Crystal & Symmetry & Theory & Calculated energy gap [eV] \\
\hline
Rb8Rh3O8 & C2/m & HSE06 hybrid DFT & 0.0 \\
Li6BeI8 & Fm-3m & r2SCAN meta-GGA & 3.3 \\
Y5ZrIr6 & Immm & r2SCAN meta-GGA & 0.0 \\
Ca4Zn2N2BiSb & Pm & MS-B86bl & 0.1 \\